| Compound | Theory | Narrowing of the bands at the Fermi level by G0W0 from r2SCAN [%] | Occupied bandwidth by G0W0 from r2SCAN [eV] | Quasiparticle weight Z at the Fermi level by G0W0 from r2SCAN |
|---|---|---|---|---|
| Chevrel LiMo6Se8 | G0W0 from r2SCAN | 2 | 5.72 | 0.659 |